compound & space group & system & method & remark & result \\
\hline
BaPt$_4$As$_6$ & C2/c, no. 15 & - & r2SCAN with spin–orbit coupling & The undoped crystal's own electrons and holes change the coefficient by 10 μV/K or more up to 10¹⁸ per cm³ at 600 K and up to 10¹⁹ at 900 K, and the second set's often at heavier doping and lower temperature too. Those values, of which some even have their sign reversed, hang on the gap, and on giving electrons and holes the same relaxation time. r2SCAN usually makes a gap too narrow. HSE06 gives these bands a gap of 0.64 eV & thermopower S (undoped, T = 300 K) -132 μV K⁻¹; thermopower S (undoped, T = 600 K) -76 μV K⁻¹; thermopower S (undoped, T = 900 K) -75 μV K⁻¹ \\
MgPd$_4$Sn$_3$ & I4/mmm, no. 139 & - & r2SCAN meta-GGA & - & computed band gap with SOC 0.00 eV \\
ScPd$_5$P & P4/mmm, no. 123 & - & r2SCAN meta-GGA & - & electronic density of states at the Fermi level N(E$_F$) 0.25 per eV per atom \\
ZrOTe & P4/nmm & - & HSE06 with spin–orbit coupling & - & intrinsic a-axis conductivity normalised by the relaxation time τ at 600 K 0.00057 ×10¹⁸ per Ω m s; intrinsic a-axis conductivity normalised by the relaxation time τ at 900 K 0.033 ×10¹⁸ per Ω m s; c-axis electrical conductivity per relaxation time σ/τ of the undoped material at 600 K 0.00016 ×10¹⁸ per Ω m s; c-axis electrical conductivity per relaxation time σ/τ of the undoped material at 900 K 0.0091 ×10¹⁸ per Ω m s \\
anti-Ruddlesden-Popper Ca4Sb2O & I4/mmm & Te on Sb's site, in the growth that favours it most & r2SCAN+rVV10 with HSE06 band edges & further charges may be stable & formation energy (charge +1, Fermi level at VBM) -1.15 eV; formation energy (charge 0, Fermi level at VBM) 0.39 eV \\
BaSrMgAs$_2$ & Cmc2$_1$, no. 36 & - & DFT (PBEsol) & without LO-TO splitting & ω$_{max}$(Γ) 271 cm-1 \\
Rb$_3$NbSeTe$_3$ & R3m, no. 160 & (0001) biaxial strain, ε = -1.2% & r2SCAN meta-GGA & - & energy relative to the unstrained structure 0.827 meV/atom; average in-plane normal stress (+ tensile, − compressive) -0.257 GPa \\
Ga4GeSb2Te & I-42m & Ge on Sb's site & r2SCAN+rVV10 with HSE06 band edges & - & (0/-) thermodynamic transition level above the valence band edge 0.01 eV; (0/-) thermodynamic transition level below the conduction band edge 0.90 eV \\